{"compound": "W2GeSi3", "space_group": "P2/m", "method": "r2SCAN meta-GGA", "cell volume [Å³]": 166.0, "number of atoms in the cell": 12}
{"compound": "ZrTa2Mo", "space_group": "P4/mmm", "method": "LAK", "unit cell volume (4 atoms) [Å³]": 78.39}
{"compound": "CaTiAs2O8", "space_group": "P-3", "method": "r2SCAN meta-GGA", "unit cell volume (12 atoms) [Å³]": 161.4}
{"compound": "CsTi3Bi5", "space_group": "P6/mmm", "method": "r²SCAN+D4", "volume of the conventional unit cell [Å³]": 277.5, "number of formula units Z": 1, "volume per atom [Å³]": 30.83}
{"compound": "MgHfBi", "space_group": "P4/nmm", "method": "GGA-PBE", "volume of the unit cell (Z = 2) [Å³]": 146.3}
{"compound": "La2Rh9B6", "space_group": "P6/mmm", "method": "r2SCAN meta-GGA", "cell volume [Å³]": 235.8, "number of formula units Z": 1}
{"compound": "CaSn", "space_group": "Cmcm", "method": "PET-OMAD-S (machine-learned potential)", "unit cell volume [Å³]": 234.4, "number of formula units Z": 4, "volume per atom [Å³]": 29.30}
{"compound": "Lu4C3", "space_group": "I-43d", "method": "r2SCAN meta-GGA", "unit cell volume (28 atoms) [Å³]": 437.9}
{"compound": "zinc germanium dinitride", "space_group": "R3m", "method": "DFT-LDA", "volume of the unit cell (hexagonal axes) [Å³]": 136.2, "number of atoms in the cell": 12}
{"compound": "GaAl2As3", "space_group": "P3m1", "method": "PET-OMAD-S (machine-learned potential)", "cell volume [Å³]": 274.2, "number of atoms in the cell": 12}
{"compound": "In3GaTe6", "space_group": "R3", "method": "SevenNet-0 (machine-learned potential)", "cell volume (hexagonal axes) [Å³]": 967.4, "number of formula units Z": 3}
{"compound": "ordered Zr0.5Ti0.5O2", "space_group": "P21/c", "method": "r2SCAN meta-GGA", "unit cell volume [Å³]": 139.0, "number of atoms in the cell": 12}
{"compound": "RuPt", "space_group": "Pmma", "method": "optB88-vdW", "cell volume [Å³]": 59.05, "number of formula units Z": 2}
{"compound": "Ti2NbCu", "space_group": "Fm-3m", "method": "r2SCAN meta-GGA", "unit cell volume (16 atoms) [Å³]": 248.6}
{"compound": "CdS", "space_group": "R3m", "method": "rev-vdW-DF2", "cell volume V (hexagonal axes, Z = 18) [Å³]": 934.2}
{"compound": "CaSiP2", "space_group": "P212121", "method": "r2SCAN meta-GGA", "cell volume V (16 atoms) [Å³]": 343.5}
{"compound": "AuAgHg2", "space_group": "Fm-3m", "method": "GGA-PBEsol", "volume of the unit cell [Å³]": 302.6, "number of formula units Z": 4, "volume per atom [Å³]": 18.91}
{"compound": "MgAlCrS4", "space_group": "Imma", "method": "r2SCAN meta-GGA", "unit cell volume [Å³]": 527.2, "number of atoms in the cell": 28}
{"compound": "ordered Ga2GeTe0.125S0.875", "space_group": "I-4", "method": "r²SCANh", "volume of the unit cell (64 atoms) [Å³]": 1438}
{"compound": "half-Heusler ZrCoSb", "method": "GGA-PBE", "cell volume V [Å³]": 226.7, "number of formula units Z": 4}
{"compound": "Hf2ZrSiO8", "space_group": "P-42m", "method": "r2SCAN meta-GGA", "unit-cell volume [Å³]": 124.8, "number of atoms in the cell": 12}
{"compound": "PbMg6O8", "space_group": "Fm-3m", "method": "r2SCAN meta-GGA", "unit cell volume [Å³]": 639.6, "number of atoms in the cell": 60}
{"compound": "NaNbSeS", "space_group": "P-6m2", "method": "PET-MAD-S 1.6 (machine-learned potential)", "cell volume [Å³]": 152.8, "number of formula units Z": 2}
{"compound": "Cd2SeTe", "space_group": "P3m1", "method": "MACE-MPA-0 (machine-learned potential)", "unit cell volume [Å³]": 134.0, "number of formula units Z": 1}
{"compound": "ordered Cd0.25Hg0.75Te", "space_group": "P-4m2", "method": "GGA-PBEsol", "volume of the conventional unit cell [Å³]": 275.6, "number of atoms in the cell": 8}
{"compound": "Co2Si-type distrontium germanide", "method": "r²SCANh", "conventional cell volume [Å³]": 404.2, "number of formula units Z": 4}
{"compound": "Ag5In2Sn", "space_group": "I4/mmm", "method": "PET-OMat-S (machine-learned potential)", "unit-cell volume (Z = 2) [Å³]": 329.3}
{"compound": "strontium thioaluminate", "space_group": "I422", "method": "PET-MAD-S 1.6 (machine-learned potential)", "unit cell volume [Å³]": 330.5, "number of formula units Z": 2, "volume per atom [Å³]": 23.61}
{"compound": "CsLi2Sb", "space_group": "Amm2", "method": "GGA-PBEsol", "cell volume (Z = 2) [Å³]": 254.9}
{"compound": "ScAl", "space_group": "R-3m", "method": "GGA-PBEsol", "unit-cell volume (hexagonal axes) [Å³]": 112.4, "number of atoms in the cell": 6}
{"compound": "In2GaAlS6", "space_group": "P-6m2", "method": "GGA-PBE", "conventional cell volume [Å³]": 214.4, "number of formula units Z": 1, "volume per atom [Å³]": 21.44}
{"compound": "Bi2Te3", "space_group": "I41md", "method": "GGA-PBEsol", "cell volume (Z = 4) [Å³]": 720.9}